Simulation summary

Within r2SCAN+U, F$_{6}$MoV (space group R-3) is found to have a vibrational entropy (50 K) of 12.0 J/(mol K), a vibrational entropy (100 K) of 45.6 J/(mol K), a vibrational entropy (200 K) of 119.2 J/(mol K), a vibrational entropy (298 K) of 179.2 J/(mol K), a vibrational entropy (600 K) of 304.0 J/(mol K) and a vibrational entropy (1000 K) of 403.2 J/(mol K).

AlO$_{6}$ScV$_{2}$ (space group P1) was studied in r2SCAN+U, where its vibrational entropy (50 K) equals 3 J/(mol K), its vibrational entropy (100 K) equals 21 J/(mol K), its vibrational entropy (200 K) equals 82 J/(mol K), its vibrational entropy (298 K) equals 146 J/(mol K), its vibrational entropy (600 K) equals 292 J/(mol K) and its vibrational entropy (1000 K) equals 412 J/(mol K).

Within r2SCAN, Ba$_{2}$O$_{6}$Sc$_{2}$Sr (space group I4/mmm) is found to have a vibrational entropy (50 K) of 22 J/(mol K), a vibrational entropy (100 K) of 79 J/(mol K), a vibrational entropy (200 K) of 188 J/(mol K), a vibrational entropy (298 K) of 274 J/(mol K), a vibrational entropy (600 K) of 448 J/(mol K) and a vibrational entropy (1000 K) of 584 J/(mol K).

Pb2Cu(OH)4Cl2 (space group P4mm) was studied in r2SCAN+rVV10, where its vibrational entropy (50 K) equals 43 J/(mol K), its vibrational entropy (100 K) equals 109 J/(mol K), its vibrational entropy (200 K) equals 218 J/(mol K), its vibrational entropy (298 K) equals 302 J/(mol K), its vibrational entropy (600 K) equals 477 J/(mol K) and its vibrational entropy (1000 K) equals 619 J/(mol K).

AlGeSe (space group R-3m) was studied in r2SCAN+rVV10, where its vibrational entropy (50 K) equals 11.4 J/(mol K), its vibrational entropy (100 K) equals 31.5 J/(mol K), its vibrational entropy (200 K) equals 66.6 J/(mol K), its vibrational entropy (298 K) equals 92.1 J/(mol K), its vibrational entropy (600 K) equals 141.6 J/(mol K) and its vibrational entropy (1000 K) equals 179.1 J/(mol K).

Within r2SCAN, BaO$_{3}$Ta (space group Pm-3m) is found to have a vibrational entropy (50 K) of 8.5 J/(mol K), a vibrational entropy (100 K) of 31.0 J/(mol K), a vibrational entropy (200 K) of 76.5 J/(mol K), a vibrational entropy (298 K) of 113.5 J/(mol K), a vibrational entropy (600 K) of 191.0 J/(mol K) and a vibrational entropy (1000 K) of 252.5 J/(mol K).

Within r2SCAN, ordered Ba$_{0.2}$Sr$_{0.8}$O (space group C2/m) is found to have a vibrational entropy (50 K) of 4.6 J/(mol K), a vibrational entropy (100 K) of 17.4 J/(mol K), a vibrational entropy (200 K) of 41.0 J/(mol K), a vibrational entropy (298 K) of 58.2 J/(mol K), a vibrational entropy (600 K) of 91.4 J/(mol K) and a vibrational entropy (1000 K) of 116.4 J/(mol K).

AuLaOSe (space group Cmme) was studied in r2SCAN, where its vibrational entropy (50 K) equals 24.8 J/(mol K), its vibrational entropy (100 K) equals 59.6 J/(mol K), its vibrational entropy (200 K) equals 111.6 J/(mol K), its vibrational entropy (298 K) equals 146.8 J/(mol K), its vibrational entropy (600 K) equals 213.6 J/(mol K) and its vibrational entropy (1000 K) equals 264.0 J/(mol K).

stannite copper zinc germanium selenide (Cu2ZnGeSe4) was studied in r2SCAN, where its vibrational entropy (50 K) equals 39.2 J/(mol K), its vibrational entropy (100 K) equals 108.8 J/(mol K), its vibrational entropy (200 K) equals 219.2 J/(mol K), its vibrational entropy (298 K) equals 292.8 J/(mol K), its vibrational entropy (600 K) equals 428.8 J/(mol K) and its vibrational entropy (1000 K) equals 529.6 J/(mol K).

Ba$_{3}$MoNb$_{2}$O$_{9}$ (space group P-3m1) was studied in r2SCAN+U, where its vibrational entropy (50 K) equals 24 J/(mol K), its vibrational entropy (100 K) equals 90 J/(mol K), its vibrational entropy (200 K) equals 228 J/(mol K), its vibrational entropy (298 K) equals 340 J/(mol K), its vibrational entropy (600 K) equals 574 J/(mol K) and its vibrational entropy (1000 K) equals 759 J/(mol K).

Within r2SCAN, N$_{6}$Sr$_{3}$UZr$_{2}$ (space group C2/m) is found to have a vibrational entropy (50 K) of 17 J/(mol K), a vibrational entropy (100 K) of 71 J/(mol K), a vibrational entropy (200 K) of 185 J/(mol K), a vibrational entropy (298 K) of 278 J/(mol K), a vibrational entropy (600 K) of 469 J/(mol K) and a vibrational entropy (1000 K) of 618 J/(mol K).

Within r2SCAN+U, F$_{2}$FeO$_{2}$Sb (space group C2/c) is found to have a vibrational entropy (50 K) of 9.0 J/(mol K), a vibrational entropy (100 K) of 33.6 J/(mol K), a vibrational entropy (200 K) of 87.6 J/(mol K), a vibrational entropy (298 K) of 132.6 J/(mol K), a vibrational entropy (600 K) of 225.6 J/(mol K) and a vibrational entropy (1000 K) of 299.4 J/(mol K).

Within r2SCAN+rVV10, C12H26Cl2N2O2 (space group P-1) is found to have a vibrational entropy (50 K) of 48 J/(mol K), a vibrational entropy (100 K) of 136 J/(mol K), a vibrational entropy (200 K) of 273 J/(mol K), a vibrational entropy (298 K) of 387 J/(mol K), a vibrational entropy (600 K) of 713 J/(mol K) and a vibrational entropy (1000 K) of 1074 J/(mol K).

Cu$_{2}$Te$_{4}$W (space group P-42m) was studied in r2SCAN+rVV10, where its vibrational entropy (50 K) equals 52.5 J/(mol K), its vibrational entropy (100 K) equals 122.5 J/(mol K), its vibrational entropy (200 K) equals 224.0 J/(mol K), its vibrational entropy (298 K) equals 289.1 J/(mol K), its vibrational entropy (600 K) equals 408.8 J/(mol K) and its vibrational entropy (1000 K) equals 497.0 J/(mol K).

Within r2SCAN, hexagonal lutetia (Lu2O3) is found to have a vibrational entropy (50 K) of 11.5 J/(mol K), a vibrational entropy (100 K) of 36.5 J/(mol K), a vibrational entropy (200 K) of 82.0 J/(mol K), a vibrational entropy (298 K) of 119.0 J/(mol K), a vibrational entropy (600 K) of 196.0 J/(mol K) and a vibrational entropy (1000 K) of 257.5 J/(mol K). As measured, Lu2O3 (cubic, Ia-3) has a standard entropy of 110 J/(mol K) (298 K).

Within r2SCAN, IrLiO$_{6}$Sr$_{3}$ (space group C2/c) is found to have a vibrational entropy (50 K) of 16 J/(mol K), a vibrational entropy (100 K) of 66 J/(mol K), a vibrational entropy (200 K) of 170 J/(mol K), a vibrational entropy (298 K) of 254 J/(mol K), a vibrational entropy (600 K) of 426 J/(mol K) and a vibrational entropy (1000 K) of 561 J/(mol K).

Within r2SCAN, Ag$_{2}$BeGeO$_{4}$ (space group I-4) is found to have a vibrational entropy (50 K) of 27.2 J/(mol K), a vibrational entropy (100 K) of 68.0 J/(mol K), a vibrational entropy (200 K) of 136.0 J/(mol K), a vibrational entropy (298 K) of 190.4 J/(mol K), a vibrational entropy (600 K) of 308.0 J/(mol K) and a vibrational entropy (1000 K) of 404.0 J/(mol K).

Within r2SCAN, CaSeO4 (space group I41/a) is found to have a vibrational entropy (50 K) of 6.0 J/(mol K), a vibrational entropy (100 K) of 26.4 J/(mol K), a vibrational entropy (200 K) of 73.2 J/(mol K), a vibrational entropy (298 K) of 112.8 J/(mol K), a vibrational entropy (600 K) of 199.2 J/(mol K) and a vibrational entropy (1000 K) of 271.2 J/(mol K).

Hf$_{2}$NTi (space group Immm) was studied in r2SCAN, where its vibrational entropy (50 K) equals 10.4 J/(mol K), its vibrational entropy (100 K) equals 36.4 J/(mol K), its vibrational entropy (200 K) equals 80.0 J/(mol K), its vibrational entropy (298 K) equals 112.0 J/(mol K), its vibrational entropy (600 K) equals 175.6 J/(mol K) and its vibrational entropy (1000 K) equals 225.2 J/(mol K).

Within r2SCAN, NiPS (space group P213) is found to have a vibrational entropy (50 K) of 2.1 J/(mol K), a vibrational entropy (100 K) of 13.5 J/(mol K), a vibrational entropy (200 K) of 42.9 J/(mol K), a vibrational entropy (298 K) of 67.2 J/(mol K), a vibrational entropy (600 K) of 115.5 J/(mol K) and a vibrational entropy (1000 K) of 153.0 J/(mol K).

Within r2SCAN, ordered Mg$_{0.5}$Cd$_{0.5}$S (space group P-4m2) is found to have a vibrational entropy (50 K) of 8.2 J/(mol K), a vibrational entropy (100 K) of 21.0 J/(mol K), a vibrational entropy (200 K) of 44.2 J/(mol K), a vibrational entropy (298 K) of 61.4 J/(mol K), a vibrational entropy (600 K) of 94.2 J/(mol K) and a vibrational entropy (1000 K) of 119.4 J/(mol K).

Ba2MgBi2 (space group Cmc21) was studied in r2SCAN+rVV10, where its vibrational entropy (50 K) equals 52.5 J/(mol K), its vibrational entropy (100 K) equals 115.0 J/(mol K), its vibrational entropy (200 K) equals 193.0 J/(mol K), its vibrational entropy (298 K) equals 241.0 J/(mol K), its vibrational entropy (600 K) equals 327.0 J/(mol K) and its vibrational entropy (1000 K) equals 390.5 J/(mol K).

Within r2SCAN+rVV10, ordered Hg$_{0.5}$Zn$_{0.5}$Te (space group I-42d) is found to have a vibrational entropy (50 K) of 21.6 J/(mol K), a vibrational entropy (100 K) of 44.6 J/(mol K), a vibrational entropy (200 K) of 75.2 J/(mol K), a vibrational entropy (298 K) of 94.4 J/(mol K), a vibrational entropy (600 K) of 128.6 J/(mol K) and a vibrational entropy (1000 K) of 154.0 J/(mol K).

alpha-lithium orthoborate (Li3BO3) was studied in r2SCAN, where its vibrational entropy (50 K) equals 2.1 J/(mol K), its vibrational entropy (100 K) equals 13.3 J/(mol K), its vibrational entropy (200 K) equals 49.7 J/(mol K), its vibrational entropy (298 K) equals 87.5 J/(mol K), its vibrational entropy (600 K) equals 179.9 J/(mol K) and its vibrational entropy (1000 K) equals 261.1 J/(mol K).